Computed values

r²SCAN predicts that Y2AgGe (space group P21/m, #11) has a unit-cell volume (Z = 2) of 192.0 Å³ and a volume per atom of 24.00 Å³.

r²SCAN gives CaAl7 (space group Fm-3m) a unit-cell volume (Z = 4) of 572.2 Å³ and a volume per atom of 17.88 Å³.

MACE-MPA-0 (machine-learned potential) gives Sc6GeC (space group P2/m, #10) a unit cell volume of 176.0 Å³ and a number of formula units Z of 1.

PBEsol predicts that RbAgO2 (space group Cmcm, #63) has a volume of the unit cell (Z = 4) of 335.9 Å³.

TM predicts that Zn2SSe (space group P-4m2, #115) has a unit-cell volume of 166.1 Å³ and a number of atoms in the cell of 8.

r²SCAN gives CaLaRh2Ge2 (space group Pmma, #51) a unit cell volume of 252.4 Å³ and a number of formula units Z of 2.

LDA gives CsRbLi2Br4 (space group Imm2, #44) a conventional cell volume of 476.9 Å³ and a number of atoms in the cell of 16.

PET-OMat-S (machine-learned potential) predicts that ZrNb3Ru (space group R3m, #160) has a unit cell volume (hexagonal axes) of 268.9 Å³ and a number of atoms in the cell of 15.